Computed values

| Crystal | Space group | Theory | Remark | Result |
|---|---|---|---|---|
| GaVO4 | P-421m | PBE | - | cell volume (12 atoms) 126.7 Å³ |
| rhombohedral InGa3Sb4 | #160 | r²SCAN | - | unit cell volume (hexagonal axes) 730.0 Å³; number of formula units Z 3 |
| ErPdGe | Imm2 | r²SCAN | - | conventional cell volume 680.8 Å³; number of atoms in the cell 36 |
| orthorhombic NiPd3 | #65 | HSE06 | - | cell volume 114.9 Å³; number of formula units Z 2; volume per atom 14.36 Å³ |
| tetragonal Ta3W2Ru | #123 | PBEsol | - | cell volume V (Z = 1) 97.21 Å³ |
| orthorhombic Ru2CuAl3 | #65 | r²SCAN | - | volume of the unit cell 157.3 Å³; number of formula units Z 2 |
| tetragonal CaPt2GeSi | #129 | MACE-MPA-0 (machine-learned potential) | - | cell volume 184.8 Å³; number of formula units Z 2; volume per atom 18.48 Å³ |
| anatase titanium dioxide | - | r2SCANh | - | cell volume V (Z = 4) 135.6 Å³ |
| orthorhombic Mg4MnSe2Te3 | #44 | r²SCAN | not the ground state | unit cell volume 605.5 Å³; number of atoms in the cell 20; volume per atom 30.27 Å³ |
| scheelite-type KO4I | - | LDA | - | volume of the conventional unit cell 374.0 Å³; number of atoms in the cell 24 |
| cubic Pd4AlGa3 | #229 | MS-PBEl | - | unit cell volume 227.9 Å³; number of formula units Z 2 |
| cubic CaPdAg4 | #216 | r²SCAN | - | unit-cell volume 460.9 Å³; number of formula units Z 4 |
| orthorhombic CsNaCoO2 | #66 | PBE+U | - | unit cell volume (40 atoms) 687.2 Å³ |
| monoclinic lanthanum lutetium oxide | #11 | MACE-MPA-0 (machine-learned potential) | - | unit cell volume 146.2 Å³; number of atoms in the cell 10 |
| tetragonal La5Si3 | #140 | PBEsol | - | cell volume 853.3 Å³; number of atoms in the cell 32 |
| trigonal LaAuCdSb2 | #156 | PET-MAD-S 1.6 (machine-learned potential) | - | cell volume (Z = 1) 148.8 Å³ |